Simulation summary

When cubic Laves phase UIr₂ is calculated with DFT-r2SCAN, the ε″ (interband, 3 eV) is 22 and the ε″ (interband, 5 eV) is 11.

We ran r2SCAN + spin-orbit coupling on n-type carriers in Y₃BiO₇ [P-1] and found that its Seebeck coefficient (1e+18 cm⁻³ doping, 600 K) is -562 uV/K, its Seebeck coefficient (1e+19 cm⁻³ doping, 600 K) is -365 uV/K, its Seebeck coefficient (1e+20 cm⁻³ doping, 600 K) is -181 uV/K and its Seebeck coefficient (1e+21 cm⁻³ doping, 600 K) is -54 uV/K.

When BiOF [R-3m] is calculated with DFT-PBEsol, the single-crystal elastic constant C33 is 99.76 GPa, the single-crystal elastic constant C44 is 33.91 GPa, the Hill-averaged Poisson ratio is 0.305, the polycrystalline longitudinal sound velocity is 3.845 km/s, the transverse wave speed c_T in a polycrystalline solid is 2.036 km/s and the Debye temperature from elastic constants is 272.8 K.

We ran DFT-r2SCAN on the (110) surface plane of Fe₃PtNi₂ [P4/mmm] (7.3 Å thick) and found that its surface energy per unit area is 2.33 J/m^2.

When Cs₂AcBiSe₄ [P2/m] is calculated with r2SCAN+rVV10, the electron effective mass is 0.36 m_0.

When Ba3Ta2O8 [R-3m] is calculated with r2SCAN shifted to the HSE06 gap, the index of refraction at 589 nm for light polarized perpendicular to the c-axis is 1.90 and the n_c(589 nm) is 1.92.

When BaAuZn2Ga [I4mm] is calculated with DFT-PBEsol, the bulk modulus B is 63 GPa.

We ran r2SCAN+U on the (110) surface plane of cubic Rb₂KFeF₆ (top layer 2 F, then Rb₂KFeF₂) and found that its outward relaxation of surface F atoms relative to the slab center is -0.24 Å.

We ran r2SCAN+rVV10 on LaAg₂Bi₂ [Cmcm] and found that its ε″ (interband, 0.5 eV) is 44, its ε″ (interband, 0.75 eV) is 26, its ε″ (interband, 1 eV) is 20, its ε″ (interband, 1.25 eV) is 19, its ε″ (interband, 1.5 eV) is 19 and its ε″ (interband, 2 eV) is 18.

We ran DFT-r2SCAN on Y2Mg3In3 [Pmmm] and found that its ε″ (interband, 0.5 eV) is 44, its ε″ (interband, 0.75 eV) is 31, its ε″ (interband, 1 eV) is 24, its ε″ (interband, 1.25 eV) is 25, its ε″ (interband, 1.5 eV) is 26 and its ε″ (interband, 2 eV) is 24.

We ran r2SCAN+rVV10 with dielectric-dependent hybrid r2SCAN band edges on the InGaSb₂(001) [zincblende (100)]/CuInTe₂(001) interface, fit 3 (remark: not checked against measurements) and found that its E_v(film) - E_v(substrate) is 0.07 eV and its E_c(film) - E_c(substrate) is -0.66 eV.

When Mg₄Rh₂Bi₅ [P2/m] is calculated with DFT-r2SCAN, the shear modulus is 9.9 GPa, the modulus of elasticity in tension is 27.8 GPa, the Poisson ratio is 0.40, the mass density is 8.43 g/cm³, the K is 45.0 GPa and the universal anisotropy index A^U is 7.6.